{"compound": "orthorhombic Na₂AgSb", "space_group": "Cmcm", "system": "free holes", "method": "HSE06 + SOC", "highest power factor over relaxation time (300 K) [×10¹⁰ W/(m K² s)]": 22, "highest power factor over relaxation time (600 K) [×10¹⁰ W/(m K² s)]": 57, "highest power factor over relaxation time (900 K) [×10¹⁰ W/(m K² s)]": 86}
{"compound": "rhombohedral KY₂FeO₆", "space_group": "R3̄", "method": "r²SCAN", "shear modulus (Hill average) [GPa]": 42.53, "Young's modulus (Hill average) [GPa]": 106.5, "elastic constant C11 [GPa]": 180.1, "elastic constant C12 [GPa]": 68.84, "elastic constant C13 [GPa]": 10.77, "elastic constant C33 [GPa]": 129.8}
{"compound": "monoclinic Rb₂I₂BrCl", "space_group": "Cm", "method": "r²SCAN", "volume [Å³/atom]": 43.8}
{"compound": "triclinic Mg₂Co₃O₈", "space_group": "P1̄", "method": "r²SCAN+U", "shear modulus [GPa]": 67.2, "Young's modulus [GPa]": 178, "Poisson ratio": 0.32, "density [g/cm³]": 4.66, "hydrostatic bulk modulus [GPa]": 168, "universal anisotropy index": 1.9}